Experimentally, K3Na(SO4)2 (P-3m1) has a density of 2.7 g/cm³ (glaserite (aphthitalite)). r²SCAN predicts that glaserite tripotassium sodium disulfate has a modulus of rigidity of 23.5 GPa, a modulus of elasticity of 58.4 GPa, a Poisson's ratio (μ) of 0.24, a ρ of 2.73 g/cm³, a bulk modulus −V(∂P/∂V) of 38.2 GPa and a universal anisotropy factor AU of 0.28.
HSE predicts that In₄Ga₃N₇ (R3m, No. 160) has a calculated smallest valence-to-conduction band gap at the same k-point of 1.044 eV.
In experiments on MoS2 (P63/mmc), the formation enthalpy is -275.4 kJ/mol (298 K). DFT-LDA gives MoS2 (P63/mmc) a heat of formation of -1.02 eV/atom.
r2SCAN+rVV10 gives Mg₃InN (Pm3̄m, No. 221) a K0 of 78 GPa.
r2SCAN+rVV10 predicts that BaSrTe₂ (P4/mmm, No. 123) (600 K) has a lattice component of thermal conductivity (κl) of 2.9 W/mK, an isotopically pure κph of 2.9 W/mK, a lattice thermal conductivity at a crystallite size of 100 nm of 2.2 W/mK, a phononic thermal diffusivity of 2.8 mm²/s, an isochoric heat capacity per unit volume of 1.02 MJ/(m³ K) and a mode-heat-capacity-weighted average anharmonic linewidth as a percentage of frequency of 3.3.
r²SCAN predicts that the (101̄0) facet of MnNb₄S₈ (P6₃/mmc, No. 194) (terminated by half a layer of Nb, with 2 S beneath) has a change in distance of the outermost Nb atoms from the slab midplane on relaxation of -0.25 Å.
r²SCAN gives CsOsO₄ (I4₁/a, No. 88) an effective mass of conduction electrons within the a–b plane of 3.8 mₑ.
r2SCAN+rVV10 gives C₁₅H₁₅NO₃S (P1̄, No. 2) an EFG tensor eigenvalue Vzz for N of -8.46 ×10²¹ V/m², an asymmetry parameter of the electric field gradient at N of 0.44, an unsigned quadrupole coupling constant (QCC) of N of 4.18 MHz, a highest N NQR frequency of 3.60 MHz, an EFG tensor eigenvalue Vzz for S of 5.83 ×10²¹ V/m² and an asymmetry parameter of the electric field gradient at S of 0.27.
r2SCAN+U gives V₄O₇F₅ (P1, No. 1) an electron effective mass along [11̄0] of 0.93 mₑ and an electron effective mass along an axis tilted 3 degrees from [110] of 2.1 mₑ.
r2SCAN+rVV10 predicts that Ge₂SiF₈ (C2/m, No. 12) has an avg. Bader vol. (Ge) of 17.1 Å³, an avg. Bader vol. (Si) of 2.3 Å³ and an avg. Bader vol. (F) of 14.1 Å³.
r2SCAN+U+rVV10 predicts that vanadium tetrafluoride (C2/c, No. 15) has a saturation magnetisation μ_0M_s of 0.19 T.
r²SCAN predicts that Y₄Cu₂ZnGa (R3̄m, No. 166) has a heat of formation of -0.39 eV/atom.
r2SCAN+rVV10 predicts that TiRh₃Zn₂ (P3̄m1, No. 164) has a K0 of 214 GPa.
r2SCAN with HSE06 band edges predicts that F on O's site in Tm3B5O12 (Pmna) (site 4h at 0 0.24 0.93) has an emission FWHM at 300 K for hole capture in charge state -1 of 0.94 eV.
r2SCAN+rVV10 gives AuSbS₃ (P2₁/c, No. 14) an EFG tensor eigenvalue Vzz for Sb of -32.0 ×10²¹ V/m², an asymmetry parameter of the electric field gradient at Sb of 0.20, an unsigned quadrupole coupling constant (QCC) of Sb of 420 MHz and a highest Sb NQR frequency of 125 MHz.
HSE predicts that interstitial O in amorphous ZnSnO3 (mean over sites) (remark: this method failed its lab check; a learned potential made the glass) has an effective correlation energy U for charge state 0 of 1.31 eV and an effective correlation energy U for charge state -1 of -0.93 eV.